Calculated properties

With r²SCAN+U, we obtain for Hf₂MoO₆ [#2] (remark: without scattering by spins) a r2SCAN+U phonon thermal conductivity in the a direction at 300 K from Boltzmann transport theory of 25.11 W/(m·K), a lattice thermal conductivity along the b axis at 300 K (BTE, r2SCAN+U) of 15.60 W/(m·K), a κ_L along c at 300 K (r2SCAN+U, phonon BTE) of 18.21 W/(m·K), a largest principal value of the r2SCAN+U BTE lattice thermal conductivity tensor at 300 K of 25.13 W/(m·K) and an average lattice thermal conductivity of the isotopically pure crystal at 300 K (BTE, r2SCAN+U) of 19.61 W/(m·K).